Computed values

Within r²SCAN+rVV10, antimony trisulfide (Sb2S3) (space group R-3m) is found to have a me* of 0.25 m0.

PdRhSc2 (space group Fm-3m) was studied in DFT (r2SCAN), where its shortest Sc–Pd distance equals 2.82 Å and its shortest Sc–Rh distance equals 2.82 Å.

Neutral interstitial oxygen in stillwellite-type lead borophosphate (supercell size: 24 atoms) was studied in DD-r²SCANH, where its calculated largest Eg near the Fermi energy equals 6.987 eV and its calculated E_LUMO − E_HOMO equals 6.987 eV.

Within DFT (r2SCAN), orthorhombic ε-gallium oxide is found to have a spontaneous polarization Ps of 24.2 μC/cm2, an upper limit of the energy barrier to polarisation reversal of 17.2 meV atom⁻¹, an upper bound on the polar well depth of 17.2 meV atom⁻¹, an upper bound on the ideal switching field of 17.6 MV/cm and a total-energy difference E(nonpolar reference) − E(polar) of 17.2 meV atom⁻¹.

Within DFT (PBEsol), InSc3Zn2 (space group P4/mmm) is found to have an atomic volume of 19.2 Å3/atom.

CaMgO4Pb (space group Imma) was studied in r²SCAN shifted to the HSE06 gap, where its calculated E_onset − Eg equals 0.56 eV, its threshold energy for direct absorption of 10 per micrometer equals 3.89 eV, its direct absorption coefficient at 589 nm equals 0.00 per μm and its theoretical maximum power conversion efficiency of a 0.5 μm thick solar cell from direct absorption equals 2.5 %.

Within DFT (r2SCAN), Ir3Mg2Ti (space group Cmmm) is found to have a number of 3d electrons per titanium atom in filled states of 2.8, a centre of gravity of the occupied Ti 3d states with respect to the Fermi energy of -2.79 eV, a number of 5d electrons per iridium atom in filled states of 8.3 and a centre of gravity of the occupied Ir 5d states with respect to the Fermi energy of -2.63 eV.

Within r²SCAN+rVV10, Ba2Cl6Pd (space group P21/c) is found to have an atomic volume of 27.8 Å3/atom.

Within r²SCAN0, Ca(IO3)2·H2O (space group P21/c) is found to have a low-frequency dielectric constant of 7.9.

In3PdRh2 (space group P-3m1) was studied in DFT (r2SCAN), where its Drude plasma frequency equals 4.60 eV, its √⟨v_F²⟩ equals 5.44 ×10⁵ m/s, its bulk resistivity × electron mean free path equals 14.9 ×10⁻¹⁶ Ω m², its lowest plasma frequency ωp equals 4.14 eV, its ħω_p (max) equals 4.81 eV and its resistivity × MFP along the best axis equals 13.2 ×10⁻¹⁶ Ω m².

FeScIrO6 (space group P-31c) was studied in r²SCAN+U shifted to the HSE06 gap, where its calculated E_onset − Eg equals 0.39 eV, its threshold energy for direct absorption of 10 per micrometer equals 1.89 eV, its direct absorption coefficient at 589 nm equals 23 per μm and its theoretical maximum power conversion efficiency of a 0.5 μm thick solar cell from direct absorption equals 21.2 %.

Al5Au2Sr (space group Immm) was studied in PBEsol + SOC, where its phonon energy at which the cumulative resistivity at 77 K reaches 50% of its total equals 10 meV.

Within DFT (r2SCAN), GeNi4Pt2 (space group P1) is found to have a shortest Ni–Ge distance of 2.40 Å, a shortest Ni–Ni distance of 2.46 Å, a shortest Ni–Pt distance of 2.50 Å and a shortest Pt–Ge distance of 2.52 Å.

Within HSE06 + SOC, holes in Bi2FO4Y (space group P4/mmm) is found to have a thermopower at 300 K for a doping level of 1e+18 cm⁻³ of 662 uV/K, a thermopower at 300 K for a doping level of 1e+19 cm⁻³ of 464 uV/K, a thermopower at 300 K for a doping level of 1e+20 cm⁻³ of 270 uV/K and a thermopower at 300 K for a doping level of 1e+21 cm⁻³ of 98 uV/K.

α-calcium zinc phosphate was studied in DFT (r2SCAN), where its phonon free energy at 50 K equals 85 meV atom⁻¹, its phonon free energy at 100 K equals 83 meV atom⁻¹, its phonon free energy at 200 K equals 74 meV atom⁻¹, its phonon free energy at 298 K equals 58 meV atom⁻¹, its phonon free energy at 600 K equals -22 meV atom⁻¹ and its phonon free energy at 1000 K equals -182 meV atom⁻¹.

Ba2Sr4As3O2 (space group I4/mmm) was studied in r²SCAN+rVV10, where its width of the energy range where the principal components of Re ε differ in sign equals 0.18 eV and its average interband contribution to Im(ε) in the 800–2500 nm range equals 4.8.

FeLi5O8Si2 (space group C2) was studied in r²SCAN+U shifted to the HSE06 gap, where its threshold energy for direct absorption of 1 per micrometer equals 4.12 eV, its calculated E_onset − Eg equals 0.10 eV, its threshold energy for direct absorption of 10 per micrometer equals 4.44 eV, its direct absorption coefficient at 589 nm equals 0.00 per μm and its theoretical maximum power conversion efficiency of a 0.5 μm thick solar cell from direct absorption equals 0.0 %.

Within hybrid DFT (HSE06), a zirconium monovacancy in O9Pb3Ti2Zr (space group Pmm2) (remark: further charges may be stable) is found to have a (2-/0) CTL above the VBM of 0.62 eV, a (2-/0) CTL below the CBM of 2.77 eV, a (4-/2-) CTL above the VBM of 0.70 eV and a (4-/2-) CTL below the CBM of 2.69 eV.

Zr3Co3Al (space group Cmcm) was studied in r²SCAN with the coupling to phonons, where its r2SCAN Sommerfeld coefficient equals 15.63 mJ/(mol K²).

Within r²SCAN+rVV10, Ga3N2P (space group R32) (lattice parameters set to Ga3N2As values) is found to have an average distance from each atom to its closest neighbor of 1.917 Å and an average distance from the P site to its 3 nearest neighbors of 2.280 Å.

AlGaMgO4 (space group P4122) was studied in DFT (r2SCAN), where its atomic volume equals 9.6 Å3/atom.

Within hybrid DFT (HSE06), Au2BaO2 (space group I41/amd) is found to have an enthalpy of formation of -1.12 eV per atom.

Within DFT (r2SCAN), Cu4HfIr (space group F-43m) is found to have an unscreened free-electron (Drude) plasma energy of 3.46 eV, a lowest plasmon excitation energy of 16.09 eV, a solar energy absorption of an opaque layer of 43 %, a luminous transmittance of a 10 nm thick film of 23 % and an average interband contribution to Im(ε) in the 800–2500 nm range of 40.

B6GaTi4 (space group Cmmm) was studied in DFT (PBEsol), where its enthalpy of formation equals -0.96 eV per atom.

Within r²SCAN+rVV10, Cl4Fr5H (space group Immm) is found to have a VB1–VB2 splitting of 2.19 eV.

Al4Cr2O9 (space group P-3c1) (at 600 K) was studied in r²SCAN+U, where its phonon frequency at which cumulative κ_lat reaches 50% of the total equals 120 1/cm and its phonon frequency at which cumulative κ_lat reaches 90% of the total equals 305 1/cm.

Within DFT (r2SCAN), Co4Si3 (space group P21) is found to have an atomic volume of 10.8 Å3/atom.

Within DFT (r2SCAN), AlBiO6Rh (space group P-31c) is found to have a calculated E_gap of 0.00 eV.

Within r²SCAN + SOC, CrHfTe4 (space group P2/m) is found to have a spin magnetization μ₀M of 0.18 T.

In3Ni2 (space group P-3m1) (temperature: 600 K) was studied in DFT (r2SCAN), where its median heat-carrier MFP equals 9.4 nm, its median vg of heat-carrying phonons equals 2.2 km s⁻¹ and its median lifetime of heat-carrying phonons equals 3.8 ps.

Within DFT (r2SCAN), MnNiSb6 (space group C2/m) is found to have a Fermi-level density of states g(EF) in the presence of SOC of 0.45 per eV per atom.

AcLi2PuSe4 (space group P2/m) was studied in hybrid DFT (HSE06), where its calculated minimum vertical gap between the valence and conduction bands equals 2.32 eV.